Formula	Symmetry	Case	Theory	Remark	Result
rhombohedral GaAu₂RhSc₄	No. 166	at 6 GPa	PBEsol+DMFT	-	electronic specific heat coefficient 11.928 mJ/(mol K²)
monoclinic Ta₂Ti₂C₃	No. 12	-	r²SCAN	-	E_hull 21 meV/atom; cohesion energy 7.75 eV per atom; DOS at the Fermi level 0.29 per eV per atom; unrenormalised electronic heat capacity coefficient 4.69 mJ/(mol K²); mass density 9.73 g/cm³; energy of formation including the spin-orbit interaction -0.874 eV per atom
HfNi2B2	I4/mmm	-	r²SCAN	-	E_hull 32 meV/atom; cohesion energy 6.29 eV per atom; DOS at the Fermi level 0.50 per eV per atom; unrenormalised electronic heat capacity coefficient 5.95 mJ/(mol K²); mass density 10.44 g/cm³; energy of formation including the spin-orbit interaction -0.676 eV per atom
monoclinic Ag₆YCa	No. 12	-	r²SCAN	-	E_hull 62 meV/atom; cohesion energy 3.11 eV per atom; DOS at the Fermi level 0.44 per eV per atom; unrenormalised electronic heat capacity coefficient 8.24 mJ/(mol K²); mass density 7.97 g/cm³
rhombohedral Fe₈Mn₃CuO₁₆	No. 160	-	r²SCAN+U	-	E_hull 31 meV/atom; DOS at the Fermi level 0.13 per eV per atom; unrenormalised electronic heat capacity coefficient 9.0 mJ/(mol K²); mass density 5.03 g/cm³
orthorhombic Lu₂BaTe₄	No. 62	-	r²SCAN+rVV10	-	entropy of lattice vibrations at 50 K 59.5 J/(mol K); entropy of lattice vibrations at 100 K 146.3 J/(mol K); entropy of lattice vibrations at 200 K 256.9 J/(mol K); entropy of lattice vibrations at 298 K 324.8 J/(mol K); entropy of lattice vibrations at 600 K 445.2 J/(mol K); entropy of lattice vibrations at 1000 K 534.1 J/(mol K)
amorphous 70.1TiO₂–16.9Nb₂O₅–13Bi₂O₃ (mol%)	-	-	r²SCAN+rVV10	a learned potential made the glass	vibrational entropy at room temperature 2.38 k_B per atom; ZPE 69.5 meV/atom
tetragonal Mn₂YBaO₅	No. 129	-	r²SCAN+U	-	E_hull 0.0 meV/atom; DOS at the Fermi level 0.07 per eV per atom; unrenormalised electronic heat capacity coefficient 1.44 mJ/(mol K²); mass density 5.86 g/cm³